Computed values

- Co2(TeO3)F2 (No. 62): r²SCAN+U bulk modulus 81 GPa